DFT results

At the PET-OMat-S (machine-learned potential) level, BiSbY$_2$ (R-3m) shows a conventional cell volume (hexagonal axes, 12 atoms) of 370.1 Å³ and a volume per atom of 30.84 Å³.
According to r2SCAN+U+rVV10, CrNbO$_5$ (P2$_1$/c) has a volume of the conventional unit cell (28 atoms) of 358.7 Å³ and a volume per atom of 12.81 Å³.
At the DFT-PBEsol level, Zn2SSe (P-4m2) shows a cell volume of 165.9 Å³, a number of formula units Z of 2 and a volume per atom of 20.74 Å³.
According to DFT-r2SCAN, MnSiZr (Pnma) has a unit cell volume of 189.8 Å³ and a number of formula units Z of 4.
At the DFT (LDA) level, CSiSn$_2$ (P-6m2) (remark: doubtful: it relaxed to a cell whose proportions differ from the given one's by over 8%) shows a volume of the conventional unit cell (Z = 1) of 93.52 Å³ and a volume per atom of 23.38 Å³.
At the DFT (LDA) level, MoNbS$_6$W (P3m1) shows a unit cell volume (9 atoms) of 153.9 Å³ and a volume per atom of 17.10 Å³.
At the DFT-r2SCAN level, lithium orthoantimonate (Li$_3$SbO$_4$) (C2/c) shows a conventional cell volume of 305.3 Å³ and a number of formula units Z of 4.
At the DFT-PBEsol level, F$_6$SrW (C2) shows a unit-cell volume of 272.9 Å³ and a number of formula units Z of 2.
At the Stillinger-Weber (force field) level, CdHg4Te5 (R3m) shows a conventional cell volume (hexagonal axes) of 1013 Å³, a number of formula units Z of 3 and a volume per atom of 33.75 Å³.
According to PBE+D3(BJ), In$_4$S$_3$Se$_3$ (P2/m) has a unit cell volume of 241.3 Å³ and a number of formula units Z of 1.
At the DFT-HSE06 level, BiI$_6$InNa$_2$ (R3) shows a unit-cell volume (hexagonal axes, Z = 3) of 1282 Å³ and a volume per atom of 42.72 Å³.
At the DFT-PBEsol level, C$_2$Co$_3$Mg$_2$Ni$_3$ (P-4m2) shows a unit-cell volume of 105.2 Å³ and a number of formula units Z of 1.
At the MACE-MPA-0 (machine-learned potential) level, CdPb$_2$S$_3$ (P-3m1) shows a conventional cell volume (6 atoms) of 148.8 Å³.
At the DFT-PBEsol level, Na2Pt3Se (R-3m) shows a volume of the unit cell (hexagonal axes) of 318.1 Å³ and a number of formula units Z of 3.
According to DFT-r2SCAN, BaY3Zn4Se2 (R-3m) has a unit cell volume (hexagonal axes, Z = 3) of 714.0 Å³.
According to PET-OMat-S (machine-learned potential), PtF2 (Pa-3) has a volume of the conventional unit cell (Z = 4) of 162.3 Å³ and a volume per atom of 13.52 Å³.